Calculated properties

r²SCAN gives CoPd2Zn in P4mm, No. 99 (remark: another spin order may be lower) a total magnetic moment of 1.93 μB/formula unit.

r²SCAN gives LiYRh4 in P6_3mc, No. 186 a total magnetic moment of 0.00 μB/formula unit.

vdW-DF predicts that NbCo6Ti5 in Cmmm, No. 65 (remark: another spin order may be lower) has a total magnetic moment of 6.10 μB/formula unit.

r²SCAN gives Hf2Sn in P63/mmc a total magnetic moment of 0.00 μB/formula unit.

r²SCAN predicts that Pd5Al2Si in Pbam, No. 55 has a total magnetic moment of 0.00 μB/formula unit.

LDA gives L11 NiCu in R-3m, No. 166 a total magnetic moment of 0.00 μB/formula unit.

r²SCAN gives Na3(SeO4)F in P-43m, No. 215 a total magnetic moment of 0.00 μB/formula unit.

r²SCAN predicts that Tl3Sc5O12 in P1, No. 1 has a total magnetic moment of 0.00 μB/formula unit.

r²SCAN+U+rVV10 gives Mg3CrBr8 in C2/m, No. 12 a total magnetic moment of 0.00 μB/formula unit.

r²SCAN predicts that Ni3Fe2GeO8 in R-3m has a total magnetic moment of 4.00 μB/formula unit.

r²SCANh predicts that Mg3Zn12SnSe16 in I-4m2 has a total magnetic moment of 0.00 μB/formula unit.

r²SCAN+rVV10 gives InAs7Se12 in Pmc2_1, No. 26 a total magnetic moment of 0.00 μB/formula unit.